Computed values

orthorhombic CuGeInS3 (Ama2) by r²SCAN -> unit cell volume 478.8 Å³, number of atoms in the cell 24, volume per atom 19.95 Å³
tetragonal Ag3CuLa4 (P4/mmm) by r²SCAN -> volume of the unit cell (8 atoms) 214.8 Å³
triclinic CuF7Fe (P-1) by r²SCAN -> unit cell volume (18 atoms) 214.2 Å³, volume per atom 11.90 Å³
tetragonal BaO2 (I4/mmm) by AM05 -> unit cell volume 99.72 Å³, number of atoms in the cell 6
hexagonal AsIn (P6_3/mmc) by MACE-MPA-0 (machine-learned potential) -> volume of the unit cell 96.27 Å³, number of formula units Z 2
orthorhombic GaPt6U (Cmmm) by r²SCAN -> volume of the conventional unit cell 263.5 Å³, number of atoms in the cell 16
monoclinic GeO8Pb2Si (C2/m) by SevenNet-0 (machine-learned potential) -> cell volume 277.3 Å³, number of formula units Z 2, volume per atom 11.56 Å³
monoclinic Pt2Se6SnV (P2_1/m) by r2SCAN+rVV10 -> cell volume (Z = 8) 1739 Å³
Na2YSe2F (Cmmm) by SevenNet-0 (machine-learned potential) -> conventional cell volume 291.3 Å³, number of formula units Z 2, volume per atom 24.27 Å³
monoclinic O4SiTi (P2_1/c) by HSE -> conventional cell volume (Z = 2) 107.6 Å³
rhombohedral BaCaIr3Rh (R-3m) by GGA-PBEsol -> volume of the conventional unit cell (hexagonal axes, Z = 6) 669.4 Å³
orthorhombic FeSe2 by r²SCAN -> cell volume V 98.65 Å³, number of atoms in the cell 6